r²SCAN predicts that La$_3$Co$_2$Al$_3$ (C2/m) has an elastic constant (C11) of 112 GPa, an elastic constant (C12) of 50.1 GPa, an elastic constant (C13) of 14.5 GPa, an elastic constant (C22) of 139 GPa, an elastic constant (C23) of 40.8 GPa and an elastic constant (C33) of 130 GPa. r²SCAN predicts that a (31-1)-oriented surface of barium erbium ruthenium oxide Ba4ErRu3O12 (#8) (outermost layer a half layer of O, subsurface Ba4ErRu3O4) (remark: 4f levels left out) has a tensile surface stress averaged over directions of -0.4 N/m. r²SCAN+rVV10 predicts that Cs2PaBr6 (Fm-3m) has a nearest neighbours (Pa–Br) of 2.79 Å and a nearest neighbours (Cs–Br) of 3.90 Å. r²SCAN gives lutetium metaphosphate (Cc) an electrons per atom (filled shells, O 2p) of 5.0 and a band centre from the valence band top (filled shells, O 2p) of -2.89 eV. r²SCAN predicts that Cd$_2$TaN$_3$ (Cmc2$_1$) has a magnetic moment of 0.00 μB per atom. r²SCAN + spin-orbit coupling gives p-type transport in yttrium scandate (P6$_3$/mmc) a highest power factor over relaxation time (300 K) of 22 ×10¹⁰ W/(m K² s) and a highest power factor over relaxation time (600 K) of 51 ×10¹⁰ W/(m K² s). r²SCAN+rVV10 predicts that Cs$_3$Mg$_2$PuBr$_9$ (P-3m1) has a sizes of spin moments (with spin-orbit coupling, Pu) of 5.30 μB and a net spin moment (with spin-orbit coupling) of 5.81 μB per formula unit. r²SCAN predicts that Zr$_{12}$AuAl$_3$ (P4/mmm) has a states at the Fermi level of 0.83 per eV per atom. HSE gives RbAlSe$_2$O$_8$ (P-3m1) a calculated smallest direct gap of 5.093 eV. WC gives the (001) Fe$_4$Zn$_3$ surface (I4/mmm) (slab thickness = 10.0 Å) a magnetic moment of 1.09 μB per atom. r²SCAN + spin-orbit coupling gives n-type carriers in HT-TiPtGe (remark: The undoped crystal's own electrons and holes change the coefficient by 10 μV/K or more up to 10²⁰ per cm³ at 300 K, up to 10²¹ at 600 K and up to 10²¹ at 900 K, and the second set's often at heavier doping and lower temperature too. Those values, of which some even have their sign reversed, hang on the overlap, and on giving electrons and holes the same relaxation time. HSE06 gives these bands no gap) a Seebeck coefficient at 300 K (doping 1e+18 per cm³) of 25 μV/K, a Seebeck coefficient at 300 K (doping 1e+19 per cm³) of 22 μV/K, a Seebeck coefficient at 300 K (doping 1e+20 per cm³) of -10 μV/K and a Seebeck coefficient at 300 K (doping 1e+21 per cm³) of -39 μV/K. HSE gives BaLa$_2$BeO$_5$ (P2$_1$/c) a calculated least direct gap of 5.41 eV and a calculated band gap with spin-orbit coupling of 5.40 eV. r²SCAN gives Ba7Pd4Au (Cm) a shear modulus of 9.7 GPa, a Young's modulus of 25.6 GPa, a Poisson ratio of 0.33, a density of 5.83 g/cm³, a hydrostatic bulk modulus of 24.3 GPa and a universal anisotropy index of 1.0. r²SCAN predicts that the (001) Sc$_2$NiCuGa$_4$ surface (Amm2) (outermost layer Cu, subsurface 2 Ga and, on the other side, outermost layer Ni, subsurface 2 Ga) has a mean surface energy of 1.39 J/m² and a mean tensile surface stress averaged over directions of 1.2 N/m. HSE predicts that Mg2VO3(PO4) (Cm) has a calculated least direct gap of 4.66 eV and a calculated band gap with spin-orbit coupling of 4.66 eV. r²SCAN+rVV10 gives IrTe$_6$I$_3$ (R-3c) an elastic constant (C11) of 29.2 GPa, an elastic constant (C12) of 10.0 GPa, an elastic constant (C13) of 12.9 GPa, an elastic constant (C33) of 64.9 GPa, an elastic constant (C44) of 11.4 GPa and an elastic constant (C14) of 6.7 GPa.